DFT results

Q: What does r2SCAN+U give for CaCoP2O7 (P-1)?
A: The max. phonon frequency is 1233 cm-1, the maximum ω_LO(Γ) is 1232 cm-1, the mean phonon frequency is 484 cm-1, the Debye temp. (from avg. phonon frequency) is 928 K, the max. phononic bandgap width is 170 cm-1 and the E_ZPE is 89.9 meV atom⁻¹.

Task: estimate the DFT (r2SCAN) result for the (010) BaMn3O6 surface (C2/m) (top layer BaMn3O6, then BaMn3O6).
Answer: work function Φ 4.21 eV

Q: What does DFT (r2SCAN) give for the (20-1) ScIr32In15B32 surface (C2/m)?
A: The specific surface energy is 1.79 J m⁻².

Q: What does hybrid DFT (HSE06) give for La4C3 (I-43d)?
A: The calculated direct gap E_g^dir is 0.87 eV.

Q: What does DFT (r2SCAN) give for BaBiO2(NO3) (Cm)?
A: The frequency of the strongest IR mode is 1419 cm-1, the intensity of the strongest IR band is 1358 km/mol, the combined IR intensity of all vibrational modes is 5132 km/mol and the frequency of the highest polar LO mode is 1478 cm-1.

Task: estimate the PET-OMat-S (machine-learned potential) result for Hf2AlC (R-3m) (lattice parameters set to Hf2GaC values).
Answer: softest optical mode frequency at q = 0 (negative if unstable) 130.4 cm-1

Q: What does r2SCAN+rVV10 give for Cs3CaCe2S6 (C2/m)?
A: The 5p orbital population per Cs atom (occupied states) is 6.0, the cesium 5p band centre (filled states only, Fermi level at zero) is -8.98 eV, the 5d orbital population per Ce atom (occupied states) is 2.0, the 4f orbital population per Ce atom (occupied states) is 1.1, the cerium 4f band centre (filled states only, Fermi level at zero) is -0.89 eV and the 3p orbital population per S atom (occupied states) is 4.9.

Task: estimate the hybrid DFT (HSE06) result for Rb3Ag2HgF9 (P-3m1).
Answer: largest magnitude of the magnetisation integrated over one Ag-centred atomic sphere 0.53 Bohr magnetons and largest magnitude of the magnetisation integrated over one F-centred atomic sphere 0.16 Bohr magnetons

Q: What does DFT (r2SCAN) give for Pt4S (P-421c) (at 10 gigapascals)?
A: The atomic volume is 14.7 Å³ per atom.

Task: estimate the r2SCAN+rVV10 result for C14H14Sn (P-1).
Answer: shortest C–H distance 1.08 Å, closest C–C contact distance 1.37 Å and shortest Sn–C distance 2.15 Å

Task: estimate the DFT (r2SCAN) result for Tm3O4Cl (Cmcm).
Answer: E_f -3.81 eV atom⁻¹

Q: What does r2SCAN+rVV10 and r2SCAN give for Mg2CdSe3 (Cc)?
A: The Fröhlich coupling constant α for electrons is 0.664, the polaron binding energy for electrons is 22 meV, the electron polaron effective mass is 0.22 m₀, the Frohlich coupling strength for holes is 1.66 and the E_b (hole polaron) is 57 meV.

Task: estimate the DFT (r2SCAN) result for Li3CeSb2 (P-3m1) (300 K).
Answer: lattice contribution to the thermal conductivity parallel to a 5.0 W/mK, lattice contribution to the b-axis thermal conductivity 5.0 W/mK and lattice thermal conductivity along the c axis 4.4 W/mK

Q: What does r2SCAN+rVV10 shifted to the HSE06 gap give for Ba2Mn2Bi2O (P63/mmc)?
A: The calculated absorption threshold measured from the band-gap energy is 0.30 eV, the threshold energy for direct absorption of 10 per micrometer is 1.83 eV, the direct absorption coefficient at 589 nm is 26 per μm and the ideal solar conversion efficiency of a 0.5 micron thick PV cell without phonon-assisted absorption is 23.8 %.

Task: estimate the r2SCAN+rVV10 result for La3AsS5Br2 (Cc).
Answer: average atomic basin volume of lanthanum from Bader analysis 20.8 Å³, average atomic basin volume of arsenic from Bader analysis 18.5 Å³, average atomic basin volume of sulfur from Bader analysis 26.9 Å³ and average atomic basin volume of bromine from Bader analysis 33.4 Å³

Task: estimate the GW (G0W0 from HSE06) result for RbAg2YCl6 (R-3).
Answer: calculated energy band gap 5.92 eV

Task: estimate the DFT (r2SCAN) result for Ca3La3(BO3)5 (P63mc).
Answer: crystal density 4.50 g/cm³, energy relative to competing phases -11 meV atom⁻¹ and cohesive energy 6.79 eV atom⁻¹

Q: What does DFT (r2SCAN) give for MgHf4GaC2 (P-6m2)?
A: The Hf 5d partial density of states at the Fermi level per eV per Hf atom is 0.57, the Ga 4s partial density of states at the Fermi level per eV per Ga atom is 0.025, the Ga 4p partial density of states at the Fermi level per eV per Ga atom is 0.19 and the C 2p partial density of states at the Fermi level per eV per C atom is 0.070.

Task: estimate the r2SCAN+U result for AgMoPO4F2 (C2).
Answer: maximum local magnetic moment 1.06 Bohr magnetons, spontaneous magnetization 0.00 T and energy of the lowest non-ferromagnetic order relative to the ferromagnetic state -1 meV per magnetic atom

Q: What does r2SCAN+rVV10 give for La6CoBi2 (Amm2)?
A: The plasma energy is 1.45 eV, the square root of the mean-square Fermi velocity is 2.06 ×10⁵ m/s, the bulk resistivity × electron mean free path is 52.1 ×10⁻¹⁶ Ω m², the min. plasma freq. is 1.17 eV, the highest plasma frequency ω_p in any direction is 1.64 eV and the resistivity–mean free path product along the best axis is 43.2 ×10⁻¹⁶ Ω m².

Task: estimate the r2SCAN+rVV10 result for C20H31N8O11V3Zn2 (P1).
Answer: atomic volume 9.4 Å³ per atom

Task: estimate the DFT (r2SCAN) result for NdFeGe2 (P-1).
Answer: product of resistivity and electron mean free path along the least favourable axis 49.0 ×10⁻¹⁶ Ω m²

Q: What does DFT (r2SCAN) give for aluminum arsenate (AlAsO4) (P2/c)?
A: The magnetic moment is 0.00 Bohr magnetons per atom.

Q: What does DFT (r2SCAN) give for Cs2YMg3F12 (R-3m)?
A: The Y 4d partial density of states at the Fermi level per eV per Y atom is 0.009 and the F 2p partial density of states at the Fermi level per eV per F atom is 0.75.